Compound, Space group, System, Functional, Remark, Result
hexagonal AlAu6Zn, P-6m2, -, r2SCAN meta-GGA, -, states at the Fermi level 0.29 per eV per atom
orthorhombic As5ScZr4, Immm, -, r2SCAN meta-GGA, -, absorption of a small sphere in water (400 to 700 nm) 15 μm²/μm³; absorption of a small sphere in water (700 to 1350 nm) 12 μm²/μm³
tetragonal Au6NiPd, I4/mmm, -, MVS, -, calculated band gap 0.00 eV
TiMnCo2Ir2In2, P-4m2, 193Ir Mössbauer spectrum, r2SCAN meta-GGA, -, isomer shift against Ir metal (Ir) 0.18 mm/s
rhombohedral ordered Hg0.75Zn0.25Te, R3m, -, DFT (PBEsol), without LO-TO splitting, highest zone-center phonon 177 cm⁻¹
LaIrGe3, I4mm, -, HSE06 with spin–orbit coupling, -, "undoped conductivity over relaxation time (a, 300 K) 280 ×10¹⁸ per Ω m s; undoped conductivity over relaxation time (a, 600 K) 280 ×10¹⁸ per Ω m s; undoped conductivity over relaxation time (a, 900 K) 280 ×10¹⁸ per Ω m s; undoped conductivity over relaxation time (c, 300 K) 340 ×10¹⁸ per Ω m s; undoped conductivity over relaxation time (c, 600 K) 340 ×10¹⁸ per Ω m s; undoped conductivity over relaxation time (c, 900 K) 340 ×10¹⁸ per Ω m s"
Yb3Si5 on 4H-SiC(000-1), -, -, r2SCAN with HSE06 band edges, this method failed its lab check, electron barrier 1.95 eV; hole barrier 1.19 eV
monoclinic C5H8IN3, P21/c, -, r2SCAN+rVV10, -, energy above hull 190 meV/atom; cohesive energy 4.40 eV/atom; density 2.09 g/cm³; formation energy with spin-orbit coupling -0.104 eV/atom